Ag3PS4 (#31), H at an interstitial site (H_i), at the allowed chemical potentials that minimize its formation energy by r2SCAN with HSE06 band edges => formation energy for E_F in the middle of the band gap 1.56 eV
Ti4GaGe7 (I-4m2) by r2SCAN meta-GGA => shear modulus μ 86.7 GPa, modulus of elasticity 209 GPa, lateral contraction ratio ν 0.21, density 6.68 g/cm3, bulk modulus under hydrostatic loading 117 GPa, universal anisotropy factor A_U 0.14
Pr4Ga2O9 (#14), Pr-site Er (Er_Pr), 4e (0.47, 0.59, 0.19) by r2SCAN with HSE06 band edges => zero-phonon line energy E_ZPL for capture of an electron by the defect with charge +1 4.24 eV, reorganisation energy λ for electron capture by a centre of charge +1 1.26 eV, avg. phonon energy (e⁻ capture at q = +1) 45 meV, lower-bound estimate of the Huang–Rhys parameter S for electron trapping in charge state +1 28.2, classical CC-diagram barrier to nonradiative electron trapping by a defect of charge +1 1.76 eV, peak emission energy E_em for electron capture at charge +1 (if radiative) 2.98 eV
Ca2Ni5Zn12 (#166) by r2SCAN meta-GGA => plasma frequency ω_p 3.91 eV, Fermi-surface rms average of v_F 4.34 ×10⁵ m/s, ρ_0 × λ 15.0 ×10⁻¹⁶ Ω m², lowest plasma frequency ω_p 3.36 eV, maximum plasma frequency 4.83 eV, resistivity–mean free path product along the best axis 10.4 ×10⁻¹⁶ Ω m²
C18H24N10O12Zn (#2) by r2SCAN+rVV10 => m_e* at 13° from [110] 4.3 mₑ, m_e* at 22° from [1−10] 13 mₑ, electron effective mass in a direction tilted 20 degrees from the perpendicular to the ab plane 40 mₑ
Rb4B6Sb11 (#196), temperature: 300 by Boltzmann equation in r2SCAN => mode-averaged phonon linewidth normalized by frequency at 300 K with the r2SCAN meta-GGA 3.7 %
Ni3Cu (#187) by r2SCAN meta-GGA => optical reflectivity R at 450 nm 65 %, optical reflectivity R at 550 nm 69 %, optical reflectivity R at 633 nm 72 %, optical reflectivity R at 650 nm 72 %
chalcopyrite LiAlTe2 by HSE06@PBE => calculated band gap 2.98 eV